We ran EAM (force field) on intermetallic ZrCo2 [Fd-3m] and found that its cell volume V (Z = 8) is 333.0 Å³ and its volume per atom is 13.88 Å³. We ran r2SCAN on Ag1 Cd1 K1 S1 Se1 [P-1] and found that its volume of the unit cell (10 atoms) is 277.6 Å³. We ran PET-OMAD-S (machine-learned potential) on AuCd-type MoPt and found that its cell volume is 59.43 Å³ and its number of formula units Z is 2. When K3LiTi4O10 [Cmcm] is calculated with r2SCAN+rVV10, the unit-cell volume is 945.4 Å³ and the number of atoms in the cell is 72.